crystal; symmetry; system; experimental value; theory; result
Sr3GaPO3; P63/mmc; -; -; GGA-PBEsol; electron band mass 0.19 mₑ
La₃GaO₆; Cmc2₁, no. 36; interstitial La, in the growth limit that most favours this defect; -; r2SCAN with HSE06 band edges; "E_f(q = +3, E_F = E_VBM) -4.83 eV; E_f(q = +2, E_F = E_VBM) -1.41 eV; E_f(q = +1, E_F = E_VBM) 1.08 eV; E_f(q = 0, E_F = E_VBM) 5.81 eV; E_f(q = -1, E_F = E_VBM) 10.26 eV"
Ba₄RhO₆; R3̄c, no. 167; -; -; r²SCAN; "maximum spin moment within an atomic sphere 0.51 μB; E(best non-AM order) − E(best AM order) -2.6 meV per magnetic atom"
ordered Rb₀.₅K₀.₅AuSe₀.₇₅S₀.₂₅; Imm2, no. 44; -; -; RS-DDH; calculated band gap 3.30 eV
La₃PtIn₁₁; P4/mmm, no. 123; -; -; r²SCAN; "shear modulus 33.2 GPa; E 84.4 GPa; negative ratio of transverse to axial strain 0.27; D_calc 8.01 g/cm^3; bulk modulus of elasticity 61.8 GPa; elastic anisotropy (universal index) 0.01"
K2Na2SeS; P4mm; -; -; HSE; "calculated minimum direct band gap 3.27 eV; calculated band gap with SOC 3.16 eV"
CrNb2O6; P42/mnm; -; -; r2SCAN+U; bulk elastic modulus 238 GPa
scandium monosilicide (ScSi); Pnma, no. 62; -; -; r²SCAN; average volume per atom 18.1 Å³/atom
CePt₂Sn₂; P4/nmm, no. 129; -; -; r²SCAN; density of states at the Fermi level with spin-orbit coupling 0.57 per eV per atom
film of TeO₂(110) on SnSe₂(0001); -; -; -; r2SCAN+rVV10 with HSE06 band edges; "valence band offset E_v(TeO₂) − E_v(SnSe₂) 0.171 eV; conduction band offset E_c(TeO₂) − E_c(SnSe₂) 3.03 eV"
Cs₈OCl₃F₃; R3̄m, no. 166; -; -; r2SCAN with spin–orbit coupling; "hole-band spin splitting 0.00 meV; linear-in-k valence-band spin-splitting parameter 0.00 eV Å; CB spin splitting 0.00 meV; spin-splitting coefficient α for conduction electrons 0.00 eV Å"
CsCl-type nickel monoaluminide; -; -; C44 112 GPa (B2, single crystal, 298 K); optB88-vdW; "C33 206 GPa; C44 110 GPa; C66 110 GPa"
GdFeO3-type TbVO₃; -; -; -; r2SCAN+U; bulk elastic modulus 200 GPa
D022 NbAl3; I4/mmm; -; -; r²SCAN; "imaginary dielectric function ε_2 (interband only) at 0.5 eV 8.2; imaginary dielectric function ε_2 (interband only) at 0.75 eV 11; imaginary dielectric function ε_2 (interband only) at 1 eV 12; imaginary dielectric function ε_2 (interband only) at 1.25 eV 12; imaginary dielectric function ε_2 (interband only) at 1.5 eV 13; imaginary dielectric function ε_2 (interband only) at 2 eV 29"
SrBi₂O₄; R3̄m, no. 166; -; -; HSE; "calculated minimum direct band gap 3.63 eV; calculated band gap with SOC 3.08 eV; calculated E_g^dir (with SOC) 3.62 eV"
La₂Au₂Zn; C2/m, no. 12; -; -; r²SCAN; density of states at the Fermi level with spin-orbit coupling 0.86 per eV per atom